Simulation summary

DFT (PBE) gives Ta3Cr3N4 [P4mm] (remark: doubtful) a volume of the unit cell of 106.8 Å³ and a number of formula units Z of 1.
DFT (PBE) gives La4N2S3 [Pnnm] a volume of the unit cell (Z = 2) of 433.3 Å³.
MACE-MPA-0 (machine-learned potential) predicts that Pt2PbSn [Fdd2] has a volume of the unit cell (Z = 16) of 1403 Å³ and a volume per atom of 21.92 Å³.
DFT (PBEsol) gives GdOs2Si2 [I4/mmm] a volume of the unit cell (10 atoms) of 165.3 Å³.
rVV10 predicts that calcite-type GaBO3 [R-3c] has a volume of the unit cell (hexagonal axes) of 269.7 Å³, a number of atoms in the cell of 30 and a volume per atom of 8.990 Å³.
rVV10 predicts that SiC (silicon carbide) [P3m1] has a volume of the unit cell of 70.04 Å³ and a number of atoms in the cell of 6.
r2SCAN meta-GGA predicts that NiRhCuZn [F-43m] has a volume of the unit cell of 196.0 Å³, a number of formula units Z of 4 and a volume per atom of 12.25 Å³.
DFT (PBE) predicts that Pd [Fm-3m] has a volume of the unit cell of 61.19 Å³ and a number of atoms in the cell of 4.
r2SCAN meta-GGA predicts that ScSe (scandium monoselenide) [P63mc] has a volume of the unit cell (Z = 2) of 109.2 Å³.
DFT (PBE) gives AgBaF3 [Pm-3m] a volume of the unit cell of 95.57 Å³ and a number of atoms in the cell of 5.
SevenNet-0 (machine-learned potential) predicts that cubic perovskite lanthanum aluminate has a volume of the unit cell of 55.36 Å³ and a number of formula units Z of 1.
PET-OMat-S (machine-learned potential) predicts that HfSiCSn [P3m1] (remark: doubtful: the cell's symmetry or starting geometry may have kept it from a lower structure) has a volume of the unit cell (4 atoms) of 75.43 Å³ and a volume per atom of 18.86 Å³.
r2SCAN meta-GGA gives Al2PSb [R3m] a volume of the unit cell (hexagonal axes) of 297.0 Å³ and a number of formula units Z of 3.
r2SCAN meta-GGA gives AuCu3-type YTl3 [Pm-3m] a volume of the unit cell of 105.9 Å³ and a number of atoms in the cell of 4.
r2SCAN+D4 predicts that Li4Au2Te3 [P-3m1] has a volume of the unit cell (Z = 1) of 203.9 Å³.
DFT (PBEsol) gives Ge5S3Te2 [C2/m] a volume of the unit cell of 434.6 Å³, a number of atoms in the cell of 20 and a volume per atom of 21.73 Å³.
PET-OMat-S (machine-learned potential) predicts that BaNiGa2 [P21/m] has a volume of the unit cell (Z = 2) of 180.1 Å³.
DFT-LDA gives BiAl2BO6 [C2] a volume of the unit cell of 232.5 Å³, a number of atoms in the cell of 20 and a volume per atom of 11.63 Å³.
r2SCAN meta-GGA predicts that Ti3B6H [P31m] has a volume of the unit cell (10 atoms) of 78.80 Å³.
DFT-LDA gives cubic cesium cadmium chloride a volume of the unit cell of 137.0 Å³ and a number of atoms in the cell of 5.
GFN1-xTB (tight binding) gives RhCu7 [P-6m2] a volume of the unit cell of 120.5 Å³ and a number of formula units Z of 1.
r2SCAN meta-GGA gives BaYCuO3 [Pnma] a volume of the unit cell of 426.7 Å³ and a number of formula units Z of 4.
r2SCAN meta-GGA predicts that MoGeSi [P4/nmm] has a volume of the unit cell (Z = 2) of 90.00 Å³.
N12 gives CaAl2P2 [R-3m] a volume of the unit cell (hexagonal axes, 15 atoms) of 303.7 Å³.